Simulation summary

crystal  symmetry  theory  remark  result
yttrium platinum silicide YPt$_{5}$Si  P4/mmm, no. 123  r2SCAN  -  volume of the conventional unit cell 115.2 Å³; number of atoms in the cell 7; volume per atom 16.46 Å³
YGeO3  P21/c  r2SCAN  -  conventional cell volume 289.2 Å³; number of atoms in the cell 20
intermetallic Cd$_{3}$Ag  Cmmm, no. 65  r2SCAN  doubtful: two programs disagree under PBEsol  unit cell volume (8 atoms) 159.8 Å³
intermetallic Sr$_{2}$Al$_{3}$  Cmcm, no. 63  SG4  -  volume of the conventional unit cell 565.0 Å³; number of formula units Z 4